DFT results

Task: estimate the r2SCAN + SOC result for hole-type charge carriers in VAg3Se3S (space group R3m) (remark: The undoped crystal's own electrons and holes change the coefficient by 10 μV/K or more up to 10¹⁸ per cm³ at 600 K and up to 10¹⁹ at 900 K, and the second set's often at heavier doping and lower temperature too. Those values hang on the gap, and on giving electrons and holes the same relaxation time. r2SCAN usually makes a gap too narrow. HSE06 gives these bands a gap of 1.53 eV).
Answer: peak relaxation-time-normalized power factor at 300 K 16 ×10¹⁰ W/(m K² s), peak relaxation-time-normalized power factor at 600 K 40 ×10¹⁰ W/(m K² s) and peak relaxation-time-normalized power factor at 900 K 59 ×10¹⁰ W/(m K² s)

Task: estimate the Boltzmann equation in the hybrid HSE06 result for Al2SiO5 (space group Pnnm) (temperature: 600).
Answer: orientation-averaged phonon thermal conductivity at 600 K calculated with the HSE06 hybrid functional 5.3 W/m·K, min. principal κ_L (600 K, BTE, HSE06) 3.68 W/m·K, ratio of κ_L along the most conductive direction to that along the least conductive at 600 K (Boltzmann transport, HSE06) 1.80, average phonon linewidth-to-frequency ratio at 600 K from the Boltzmann transport equation with HSE06 4.63 % and relative coherence contribution to the lattice thermal conductivity at 600 K (BTE, HSE06) 24.47 %

Task: estimate the r2SCAN result for Mg5Ca6Sr (space group Cmmm).
Answer: elastic constant C44 24.6 GPa, elastic constant C55 23.7 GPa and elastic constant C66 7.0 GPa

Task: estimate the r2SCAN+U shifted to the HSE06 gap result for Mn2Ba2F11 (space group P32).
Answer: direct absorption onset at α = 1 μm⁻¹ 2.84 eV, calculated absorption edge offset above E_g 0.00 eV, optical absorption coefficient for vertical transitions at a wavelength of 589 nm 0.00 per μm and ideal solar cell efficiency for a 0.5 μm thick absorber with direct absorption only 5.7 %